Computed values

Formula	Symmetry	Functional	Result
PdRaCl₅	Immm, #71	r2SCAN+rVV10	unit cell volume (14 atoms) 365.0 Å³
Sn₂Hf₂SeS	P4mm, #99	r²SCAN	conventional cell volume 126.2 Å³; number of formula units Z 1; volume per atom 21.04 Å³
MoSTe	P6₃mc, #186	r2SCAN+D3(BJ)	unit cell volume (Z = 2) 127.0 Å³
caesium triiodide	I4/mmm, #139	PBE+D3(BJ)	volume of the unit cell 338.4 Å³; number of atoms in the cell 8
dithallium tritelluride	Cc, #9	r²SCAN	unit cell volume 730.2 Å³; number of atoms in the cell 20
CrMo₂W	P4mm, #99	GGA-PBEsol	unit cell volume (Z = 1) 57.71 Å³
SnAu₂Y₂	P4₂/mnm, #136	r2SCAN+rVV10	unit cell volume 459.8 Å³; number of formula units Z 4; volume per atom 22.99 Å³
A-type lanthanum sesquioxide	-	r²SCAN	conventional cell volume 82.17 Å³; number of atoms in the cell 5
Ra₂TeF₂	I4/mmm, #139	PET-MAD-S 1.6 (machine-learned potential)	unit cell volume 310.6 Å³; number of formula units Z 2
ZnHgSeTe	Cc, #9	Stillinger-Weber (force field)	unit cell volume 448.6 Å³; number of atoms in the cell 16; volume per atom 28.03 Å³
CaSiCl₆	R3̄, #148	r²SCAN	cell volume V (hexagonal axes) 568.2 Å³; number of formula units Z 3
CsTh2Te6	Immm	vdW-DF-cx	conventional cell volume (Z = 2) 666.9 Å³; volume per atom 37.05 Å³
W₂MgS₇	C2, #5	r2SCAN+rVV10	volume of the conventional unit cell (Z = 2) 560.8 Å³
Ga₂PbAu₂	P6₃/mmc, #194	r²SCAN	cell volume V (10 atoms) 216.2 Å³
Rb₃AsF₆Cl₂	C2/m, #12	r²SCAN	volume of the conventional unit cell 589.7 Å³; number of formula units Z 2; volume per atom 24.57 Å³
TiCu₄S₄	I4̄2m, #121	GGA-PBE	unit cell volume (18 atoms) 316.4 Å³
In₆NP₄As	R3, #146	GFN1-xTB (tight binding)	conventional cell volume (hexagonal axes) 898.1 Å³; number of formula units Z 3; volume per atom 24.95 Å³
AlMoO₂	R3̄m, #166	PET-OMAD-S (machine-learned potential)	unit cell volume (hexagonal axes, 12 atoms) 129.9 Å³
Sn₄Ag₂Ni	C2/m, #12	r²SCAN	conventional cell volume 300.5 Å³; number of atoms in the cell 14
Ru₄Sc₅Ba	P4/nmm, #129	r²SCAN	unit cell volume (20 atoms) 467.6 Å³
palladium diselenide	P6₃/mmc, #194	vdW-DF2	unit cell volume 145.6 Å³; number of formula units Z 2
NiBa₂Cl₄I₂	I4/mmm, #139	GGA-PBEsol	unit cell volume 613.8 Å³; number of formula units Z 2
Hf₃Zn₃LuF₂₁	Cmc2₁, #36	PBE0	conventional cell volume 1868 Å³; number of atoms in the cell 112
Ru₂TiTa	P4/mmm, #123	GGA-PBE	unit cell volume (Z = 1) 61.03 Å³
Ti₂Zr₃Si₃	P6₃/mcm, #193	r²SCAN	unit-cell volume (Z = 2) 280.3 Å³
RuCuAg₂	I4̄m2, #119	GGA-PBEsol	cell volume 117.3 Å³; number of formula units Z 2; volume per atom 14.66 Å³
lead(II) metasilicate	Pm3̄m, #221	HSE	volume of the unit cell 50.71 Å³; number of atoms in the cell 5
In₅P₄As	I4̄m2, #119	GGA-PBE	volume of the unit cell 541.1 Å³; number of formula units Z 2; volume per atom 27.06 Å³
Al₂AsBi	P4̄m2, #115	GGA-PBE	conventional cell volume (Z = 1) 112.0 Å³
K₂ClF	R3̄m, #166	r2SCAN+rVV10	unit cell volume (hexagonal axes, 12 atoms) 284.5 Å³
Na4Mg2Zn2Sb3As	Fmm2	r²SCAN	cell volume V 1265 Å³; number of formula units Z 4
In₃Cd₂ZnV	C2/m, #12	HSE	unit cell volume (14 atoms) 296.5 Å³; volume per atom 21.18 Å³